Simulation summary

Y$_2$Ni$_{17}$ intermetallic (R$\bar{3}$m) by r²SCAN => electrons per atom (filled shells, Y 4d) 2.3, band centre from the Fermi level (filled shells, Y 4d) -2.89 eV, electrons per atom (filled shells, Ni 3d) 8.8, band centre from the Fermi level (filled shells, Ni 3d) -2.18 eV
ZrCo$_5$Si$_3$ (zirconium cobalt silicide) (P6$_3$/m) by r²SCAN => electrons per atom (filled shells, Zr 4d) 3.1, band centre from the Fermi level (filled shells, Zr 4d) -2.76 eV, electrons per atom (filled shells, Co 3d) 8.0, band centre from the Fermi level (filled shells, Co 3d) -2.06 eV, electrons per atom (filled shells, Si 3p) 3.0, band centre from the Fermi level (filled shells, Si 3p) -4.21 eV
Mg$_3$Rh$_2$PdSn$_3$ intermetallic (P$\bar{6}$2m) by r²SCAN => electrons per atom (filled shells, Sn 5p) 3.1, band centre from the Fermi level (filled shells, Sn 5p) -3.47 eV
Ca$_2$SiF$_8$ (C2/m) by r²SCAN => electrons per atom (filled shells, Si 3p) 0.6, band centre from the valence band top (filled shells, Si 3p) -4.83 eV, electrons per atom (filled shells, F 2p) 5.7, band centre from the valence band top (filled shells, F 2p) -2.04 eV